Computed values

With r²SCAN, we obtain for Zr3C2 (space group P-3m1) a volume-normalized absorption cross section of a small nanosphere in water (400–700 nm) of 15 μm²/μm³ and a volume-normalized absorption cross section of a small nanosphere in water (700–1350 nm) of 6.6 μm²/μm³.
Calculations on SnHgK<sub>2</sub>Po<sub>4</sub> (space group I-42m, no. 121) with r2SCAN+rVV10 yield an energy separation between the two highest valence bands of 0.01 eV.
With r2SCAN+rVV10, we obtain for IrPb<sub>2</sub>Br<sub>8</sub> (space group P-1, no. 2) an energy above the convex hull of 61 meV atom⁻¹, a cohesive energy (E<sub>coh</sub>) of 2.99 eV atom⁻¹, a ρ<sub>calc</sub> of 5.80 g/cm³ and a formation enthalpy with spin-orbit coupling of -0.619 eV atom⁻¹.
With r2SCAN+rVV10, we obtain for C5H4NBr3 (space group C2/m) a single-crystal elastic constant C44 of 0.2 GPa, a single-crystal elastic constant C55 of 4.7 GPa, a single-crystal elastic constant C66 of 1.5 GPa, a single-crystal elastic constant C15 of 6.2 GPa, a single-crystal elastic constant C25 of 0.9 GPa and a single-crystal elastic constant C35 of -1.0 GPa.
With r2SCAN+D3(BJ), we obtain for HfSn<sub>4</sub>S<sub>4</sub>Se<sub>6</sub> (space group P3m1, no. 156) an average volume per atom of 24.8 Å³/atom.
With r2SCAN+rVV10, we obtain for C3H5LiO2 (space group P21/c) an energy above the convex hull of 58 meV atom⁻¹, a cohesive energy (E<sub>coh</sub>) of 4.59 eV atom⁻¹ and a ρ<sub>calc</sub> of 1.36 g/cm³.
With r²SCAN, we obtain for Y2Pd3Cu2 (space group C2/m) a zz component of the Y electric-field-gradient tensor in its principal axis system of -4.77 ×10²¹ V/m², an EFG asymmetry parameter η at the Y site of 0.84, a zz component of the Cu electric-field-gradient tensor in its principal axis system of 2.07 ×10²¹ V/m², an EFG asymmetry parameter η at the Cu site of 0.58, a Cu quadrupolar coupling magnitude of 11.0 MHz and a highest Cu NQR frequency of 5.82 MHz.
Calculations on a K atom occupying a Mo lattice site in molybdenite (MoS<sub>2</sub>) (space group P6<sub>3</sub>/mmc, no. 194) (at the chemical potential limit most favorable to the defect) with r2SCAN+rVV10 with HSE06 band edges (remark: further charges may be stable) yield a formation energy with the Fermi level at midgap of 6.80 eV.
Calculations on hexagonal Li<sub>3</sub>P (space group P6<sub>3</sub>/mmc, no. 194) with diffusion Monte Carlo on cohesion (with LDA's fixed nodes) yield an E<sub>coh</sub> (DMC) of 2.86 eV atom⁻¹.
With r²SCAN, we obtain for Ni<sub>3</sub>Sc (space group Pm-3m, no. 221) a CIE 1976 lightness of 83, an a* coordinate in CIELAB color space of -1, a CIE 1976 b* coordinate of 3 and a C*<sub>ab</sub> of 3.
With r2SCAN+SOC, we obtain for Ga<sub>4</sub>CdSb<sub>4</sub>S (space group R3m, no. 160) (remark: The undoped crystal's own electrons and holes change the coefficient by 10 μV/K or more up to 10¹⁸ per cm³ at 600 K and up to 10¹⁹ at 900 K, and the second set's often at heavier doping and lower temperature too. Those values, of which some even have their sign reversed, hang on the gap, and on giving electrons and holes the same relaxation time. r2SCAN usually makes a gap too narrow. HSE06 gives these bands a gap of 0.55 eV) a σ<sub>a</sub>/τ (undoped, 300 K) of 0.0091 ×10¹⁸ per Ω m s, a σ<sub>a</sub>/τ (undoped, 600 K) of 0.19 ×10¹⁸ per Ω m s, a σ<sub>a</sub>/τ (undoped, 900 K) of 0.68 ×10¹⁸ per Ω m s, an undoped electrical conductivity over relaxation time along the c axis at room temperature of 0.0048 ×10¹⁸ per Ω m s, an undoped electrical conductivity over relaxation time along the c axis at 600 K of 0.10 ×10¹⁸ per Ω m s and an undoped electrical conductivity over relaxation time along the c axis at 900 K of 0.31 ×10¹⁸ per Ω m s.
With r²SCAN, we obtain for Ga<sub>2</sub>RaO<sub>4</sub> (space group P6<sub>3</sub>22, no. 182) a zz component of the Ra electric-field-gradient tensor in its principal axis system of -33.1 ×10²¹ V/m², an EFG asymmetry parameter η at the Ra site of 0.00, a zz component of the Ga electric-field-gradient tensor in its principal axis system of 2.46 ×10²¹ V/m², an EFG asymmetry parameter η at the Ga site of 0.00, a Ga quadrupolar coupling magnitude of 10.2 MHz and a highest Ga NQR frequency of 5.09 MHz.
Calculations on Ga<sub>3</sub>PtSc<sub>3</sub> (space group C2/m, no. 12) with r²SCAN yield an absorptive part of the interband relative permittivity at 3 eV of 10 and an absorptive part of the interband relative permittivity at 5 eV of 11.
Calculations on Li<sub>2</sub>Cu<sub>3</sub>Se<sub>4</sub>O<sub>14</sub> (space group C2/c, no. 15) with r2SCAN+U yield a Cu 3d electron count per atom (filled states) of 9.2, a Cu 3d-band center vs. VBM (occupied states) of -2.95 eV, a Se 4p electron count per atom (filled states) of 1.8, a Se 4p-band center vs. VBM (occupied states) of -5.02 eV, an O 2p electron count per atom (filled states) of 4.9 and an O 2p-band center vs. VBM (occupied states) of -2.60 eV.
With derived from the study of a defect (r2SCAN, against HSE06's band edges), and from the study of self-trapping (r2SCAN, with the carrier's self-interaction removed), we obtain for H at an interstitial site in Ga<sub>3</sub>RbO<sub>5</sub> (space group R-3c, no. 167) an energy to replace an electron hole with H⁺ of -1.30 eV.
With r2SCAN+rVV10, we obtain for C<sub>32</sub>H<sub>40</sub>Cl<sub>4</sub>N<sub>2</sub>Pd (space group P-1, no. 2) an energy above the convex hull of 140 meV atom⁻¹, a cohesive energy (E<sub>coh</sub>) of 4.68 eV atom⁻¹ and a ρ<sub>calc</sub> of 1.55 g/cm³.
With r2SCAN+U, we obtain for UFrCl<sub>6</sub> (space group R-3m, no. 166) a computed electronic band gap of 2.44 eV.
With r2SCAN+rVV10, we obtain for C<sub>7</sub>H<sub>8</sub>Cl<sub>2</sub>O<sub>4</sub> (space group C2, no. 5) a ⟨V<sub>Bader</sub>⟩(C) of 7.1 Å3, a ⟨V<sub>Bader</sub>⟩(H) of 6.3 Å3, a ⟨V<sub>Bader</sub>⟩(O) of 15.9 Å3 and a ⟨V<sub>Bader</sub>⟩(Cl) of 30.2 Å3.
Calculations on C16H9BCl4F2N2O (space group P-1) with r2SCAN+rVV10 yield a ⟨V<sub>Bader</sub>⟩(C) of 9.6 Å3, a ⟨V<sub>Bader</sub>⟩(H) of 6.3 Å3, a ⟨V<sub>Bader</sub>⟩(B) of 1.2 Å3, a ⟨V<sub>Bader</sub>⟩(O) of 15.4 Å3, a ⟨V<sub>Bader</sub>⟩(N) of 11.9 Å3 and a ⟨V<sub>Bader</sub>⟩(Cl) of 29.4 Å3.
Calculations on Na<sub>2</sub>SiSeO<sub>6</sub> (space group R3, no. 146) with r²SCAN (remark: doubtful) yield a hole conductivity effective mass (directional harmonic mean) of 7.744 mₑ.
Calculations on C<sub>17</sub>H<sub>16</sub>F<sub>2</sub>O<sub>2</sub> (space group P-1, no. 2) with r2SCAN+rVV10 yield an energy above the convex hull of 174 meV atom⁻¹, a cohesive energy (E<sub>coh</sub>) of 5.04 eV atom⁻¹ and a ρ<sub>calc</sub> of 1.40 g/cm³.
With r2SCAN+rVV10 with HSE06 band edges, we obtain for a TiSi<sub>2</sub> (021) [Cmcm]/KDyS<sub>2</sub> (10-14) [R-3m] Schottky contact, fit 2 (remark: this method failed a lab check: a barrier's change between two metals on one substrate; 4f levels left out) an n-type SBH of 1.07 eV and a p-type SBH of 2.09 eV.
With PET-MAD-S 1.6 (machine-learned potential), we obtain for GaMg<sub>2</sub> (space group P-62m, no. 189) an enthalpy of formation of -0.16 eV atom⁻¹. When GaMg2 (P-62c) is measured, the formation enthalpy is -35.1 kJ/mol (referred to solid Mg and solid Ga).
With r2SCAN+rVV10, we obtain for non-crystalline Al<sub>0.81</sub>Ta<sub>0.07</sub>Hf<sub>0.06</sub>La<sub>0.06</sub>O<sub>1.6</sub> (remark: a learned potential made the glass) an isochoric specific heat capacity from harmonic phonons at 500 K of 0.691 J g⁻¹ K⁻¹ and an isochoric specific heat capacity from harmonic phonons at 600 K of 0.725 J g⁻¹ K⁻¹.